First-principles data

## rhombohedral Tl$_3$MoO$_3$F$_3$ [R3]
HSE06 results
calculated band gap: 4.08 eV

## monoclinic Sr$_2$Bi$_2$O$_2$S$_3$ [C2/m], V$_{S}$, 4i site at (0.37, 0, 0.29), under the growth conditions most favorable for the defect
r2SCAN with HSE06 band edges results
remark: further charges may be stable
midgap formation energy: 1.47 eV

## orthorhombic Pr$_3$Cu$_2$Al$_3$ [Cmcm]
r²SCAN results
modulus of elasticity in shear: 29 GPa
Young's modulus E: 75 GPa

## orthorhombic tin dibromide [Pnma]
r2SCAN+rVV10 results
rate of change of the band gap with pressure: -74.1 meV/GPa
calculated band-gap deformation potential dE_g/d ln V: 1.18 eV
calculated V(∂E$_g$^dir/∂V): 0.78 eV
bulk modulus B: 15.9 GPa

## hexagonal La$_3$AgGeS$_7$ [P6$_3$], for T = 300 K
r²SCAN results
third-order force as a percentage of the second-order force for classical thermal displacements: 18
percentage contribution of four-phonon processes to the scattering of heat-carrying phonons: 8
wave-like tunneling share of κ$_L$ in percent: 9

## MgB2O4 [R-3]
r²SCAN results
calculated minimum direct band gap: 6.73 eV

## monoclinic La$_2$Pt$_2$Ga [C2/c]
r²SCAN results
hyperbolic window width: 0.00 eV
average interband ε₂ between 800 and 2500 nm: 44

## Tl4BiPa3O12 [Im-3m]
r2SCAN shifted to the HSE06 gap results
RI (long-wavelength limit): 2.39
electronic part of the relative permittivity (ε$_{el}$): 5.71
refractive index n (λ = 589 nm): 2.54
direct-transition absorption onset at α = 1 × 10⁴ cm⁻¹: 1.82 eV
calculated E$_{onset}$ − E$_g$: 0.03 eV
direct-transition absorption onset at α = 10 × 10⁴ cm⁻¹: 3.70 eV